YAu<sub>11</sub>In (C2/m); DFT (r2SCAN); electrons per atom (filled shells, Y 4d) 1.9; band centre from the Fermi level (filled shells, Y 4d) -3.26 eV; electrons per atom (filled shells, Au 5d) 9.7; band centre from the Fermi level (filled shells, Au 5d) -4.52 eV; electrons per atom (filled shells, In 5s) 1.3; band centre from the Fermi level (filled shells, In 5s) -6.93 eV
Ti<sub>2</sub>MoIn (P4/mmm); DFT (r2SCAN); states at the Fermi level 0.66 per eV per atom
Hg3BeS4 (I-42m); DFT (r2SCAN); density 6.85 g/cm³; energy above competing phases 51 meV/atom; cohesive energy 2.55 eV/atom
Ta<sub>3</sub>CrAl<sub>2</sub>C<sub>2</sub> (P3m1); DFT (r2SCAN); electrons per atom (filled shells, Ta 5d) 3.9; band centre from the Fermi level (filled shells, Ta 5d) -3.50 eV; electrons per atom (filled shells, Cr 3d) 5.0; band centre from the Fermi level (filled shells, Cr 3d) -2.45 eV; electrons per atom (filled shells, Al 3p) 2.2; band centre from the Fermi level (filled shells, Al 3p) -3.40 eV
C5H9N2O4P (P21); r²SCAN + SOC; valence spin splitting 0.00 meV; conduction spin splitting 0.00 meV
AgMg<sub>2</sub>GaSe<sub>4</sub> (I-42m); r²SCAN+rVV10; gap slope with pressure 64.5 meV/GPa; theoretical gap slope with log volume -3.54 eV; theoretical least direct gap slope with log volume -3.54 eV; hydrostatic bulk modulus 54.9 GPa
Pt<sub>2</sub>Ni<sub>3</sub> (R-3m); HISS; density of states within about 0.2 eV of the Fermi level 0.258 states/eV per atom; spin polarisation near the Fermi level 1.16 %; largest spin moment on one atom 1.274 μB
Sc<sub>4</sub>FeZn (C2/c); DFT (r2SCAN); log moment slope with log volume 0.92; hydrostatic bulk modulus 61.9 GPa
ScCuAl (Imma); DFT (r2SCAN); mean Bader basin volume (Sc) 12.0 Å³; mean Bader basin volume (Cu) 20.6 Å³; mean Bader basin volume (Al) 15.9 Å³
La2CoRu2Ni (C2/m); DFT (r2SCAN); density 9.280 g/cm³; mean distance to the nearest neighbour 2.766 Å; lattice constant a 9.014 Å; lattice constant b 5.193 Å; lattice constant c 5.511 Å; β of the conventional cell 124.0 °
delta-Pd<sub>2</sub>Al<sub>3</sub>, substitutional Cu on the Al site (11-fold site), 5.56% Cu; DFT (PBEsol); density of states within about 0.4 eV of the Fermi level 0.278 states/eV per atom
CsLiZnO<sub>2</sub> (I-4m2); DFT (PBEsol); elastic constant C33 85.51 GPa; elastic constant C44 12.44 GPa; Poisson's ratio (Hill average) 0.286; longitudinal speed of sound in a polycrystal 4.183 km/s; transverse speed of sound in a polycrystal 2.291 km/s; elastic Debye temperature 309.5 K
jadarite (NaLiHSiB<sub>3</sub>O<sub>8</sub>); DFT (r2SCAN); elastic constant (C11) 125 GPa; elastic constant (C12) 28.0 GPa; elastic constant (C13) 11.2 GPa; elastic constant (C22) 109 GPa; elastic constant (C23) 42.5 GPa; elastic constant (C33) 131 GPa
Fe<sub>5</sub>Pd (Cmmm); r²SCAN + SOC; magnetic anisotropy constant 0.22 MJ/m³; magnetic anisotropy energy 0.021 meV per magnetic atom; magnetic anisotropy field 0.25 T; magnetic hardness parameter 0.23; bound on the energy product 391 kJ/m³; spin magnetisation 2.25 T
HfNbGeC (P-3m1); DFT (r2SCAN); plasma frequency 4.27 eV; rms Fermi velocity 5.49 ×10⁵ m/s; resistivity times mean free path 15.6 ×10⁻¹⁶ Ω m²; lowest plasma frequency 3.27 eV; highest plasma frequency 4.70 eV; resistivity times mean free path along best axis 12.8 ×10⁻¹⁶ Ω m²
TiMoP (P-62m); DFT (r2SCAN); absorption of a small sphere in water (400 to 700 nm) 8.5 μm²/μm³; absorption of a small sphere in water (700 to 1350 nm) 3.0 μm²/μm³
Rh3Te2 (Ibam); DFT (r2SCAN); reflectance (450 nm) 55 %; reflectance (550 nm) 54 %; reflectance (633 nm) 54 %; reflectance (650 nm) 54 %
CuZnScO3 (P3m1); rev-vdW-DF2; volume 10.9 Å³/atom
Ca<sub>2</sub>YCu<sub>9</sub> (R-3m); DFT (r2SCAN); electrons per atom (filled shells, Y 4d) 2.2; band centre from the Fermi level (filled shells, Y 4d) -2.72 eV; electrons per atom (filled shells, Cu 3d) 9.8; band centre from the Fermi level (filled shells, Cu 3d) -3.22 eV
molybdenite (MoS<sub>2</sub>) (P6<sub>3</sub>/mmc), F-Ti pair (F<sub>S</sub>–Ti<sub>Mo</sub>); hybrid DFT (HSE06); binding energy (positive if they attract) (between neutral defects) 1.59 eV
AgGaSeS (I2<sub>1</sub>2<sub>1</sub>2<sub>1</sub>); DFT (r2SCAN) (remark: without LO-TO splitting); highest zone-center phonon frequency 343 cm-1
Al<sub>4</sub>GeO<sub>8</sub> (C2/m); DFT (r2SCAN); volume 9.9 Å³/atom
ZrSn<sub>2</sub>C<sub>3</sub> (Imm2); PET-OMat-S (machine-learned potential); lowest optical phonon at the zone centre (negative if imaginary) 117.4 cm⁻¹
TbWO<sub>4</sub>Br (P-1); DFT (r2SCAN) (remark: 4f levels left out); energy above hull 0.0 meV/atom; density 6.42 g/cm³; formation energy with spin-orbit coupling -2.736 eV/atom